[the Boltzmann equation for a metal (on r2SCAN's electron-phonon coupling, with PBEsol's spin-orbit correction)] BaPb (Cmcm): electron λ_mfp (300 K, r2SCAN, any SOC correction applied) = 10.4 nm, resistivity due to phonon scattering at 300 K, calculated with the r2SCAN functional and any correction for spin-orbit interaction = 64.68 micro-ohm cm, r2SCAN resistivity of a square wire of width 8 nm at 300 K, including any spin-orbit correction = 67.8 micro-ohm cm, r2SCAN Drude scattering time τ of electrons at 300 K, including any SOC correction = 20.1 fs, maximum-to-minimum directional resistivity ratio = 6.53, electron-phonon resistivity at 300 K along the direction of highest conductivity = 39.19 micro-ohm cm
[phonons alone in r2SCAN, at 300 K] Sc₄GaO (Cmcm): electron λ_mfp (300 K, r2SCAN, any SOC correction applied) = 2.7 nm, resistivity due to phonon scattering at 300 K, calculated with the r2SCAN functional and any correction for spin-orbit interaction = 99.39 micro-ohm cm
[the Boltzmann equation for a metal (on r2SCAN's electron-phonon coupling, with PBEsol's spin-orbit correction)] Ti₂NbBi (P4/mmm): electron λ_mfp (300 K, r2SCAN, any SOC correction applied) = 4.2 nm, phonon-limited electrical resistivity at 300 K = 35.23 micro-ohm cm, r2SCAN resistivity of a square wire of width 8 nm at 300 K, including any spin-orbit correction = 35.1 micro-ohm cm, r2SCAN Drude scattering time τ of electrons at 300 K, including any SOC correction = 9.8 fs, r2SCAN electrical resistivity anisotropy ratio (max/min, including any SOC correction) = 1.68, electrical resistivity due to phonon scattering at 300 K in the direction of highest conductivity (r²SCAN plus any spin-orbit coupling correction) = 25.75 micro-ohm cm
[phonons alone in r2SCAN, at 300 K] Sc₁₀Ge₃As₃ (P6̄2m): electron λ_mfp (300 K, r2SCAN, any SOC correction applied) = 3.9 nm, phonon-limited electrical resistivity at 300 K = 81.38 micro-ohm cm
[phonons alone in r2SCAN, at 300 K] Nd₂Zn₂Ga₃ (Cmcm): electron λ_mfp (300 K, r2SCAN, any SOC correction applied) = 6.0 nm, phonon-limited electrical resistivity at 300 K = 54.29 micro-ohm cm
[the Boltzmann equation for a metal (on r2SCAN's electron-phonon coupling, with PBEsol's spin-orbit correction)] CaBi₂ (Cmcm): electron λ_mfp (300 K, r2SCAN, any SOC correction applied) = 4.0 nm, resistivity due to phonon scattering at 300 K, calculated with the r2SCAN functional and any correction for spin-orbit interaction = 90.03 micro-ohm cm, r2SCAN resistivity of a square wire of width 8 nm at 300 K, including any spin-orbit correction = 92.9 micro-ohm cm, r2SCAN Drude scattering time τ of electrons at 300 K, including any SOC correction = 4.9 fs, maximum-to-minimum directional resistivity ratio = 3.31, electron-phonon resistivity at 300 K along the direction of highest conductivity = 67.39 micro-ohm cm